First-principles data

According to r2SCAN, the (110) surface of Ba4Ir3O10 (space group P21/c) (ending in Ba over O, Ba and O) has a work function of 2.53 eV. According to r²SCAN+rVV10, a Cu2AgPTe4(1 0 2) slab (space group I-42m) has a work function of 5.28 eV. According to HSEsol, a Bi2Y3S(11-20) slab (space group P-3m1) (8.4 Å thin film) (remark: doubtful) has a work function of 3.59 eV. According to r2SCAN, the (0001) surface of Ti2Pt3Zn2 (space group R-3m) (13.2 Å film) has a work function of 4.49 eV. At the r2SCAN level, a NbScSi(1 0 1) slab (space group Pnma) shows a work function of 3.66 eV. At the r2SCAN level, a Ni2Sr3H9(1 0 5) slab (space group I4/mmm) shows a work function of 3.28 eV. At the r2SCAN level, a Ru6NiTa5(1 1 2) slab (space group Immm) (spin-restricted) shows a work function of 4.36 eV. At the r2SCAN level, the (010) surface of LaAsP (space group P21/c) (13.4 Å film) (remark: doubtful) shows a work function of 3.40 eV. According to HISS, the (110) surface of TiNiSb (space group F-43m) (10.4 Å film) has a work function of 4.63 eV. At the r2SCAN level, a Cu2Pd3Ti(0001) slab (space group P-3m1) shows a work function of 4.49 eV. According to r2SCAN, a Nb3B4(1 0 1) slab (space group Immm) (B termination above Nb and B) has a work function of 4.26 eV. When Nb3B4 (Immm) is measured, the work function is 3.89 eV (298 K). At the r2SCAN level, a ZnCo2Si(1 1 0) slab (space group Fm-3m) shows a work function of 4.96 eV.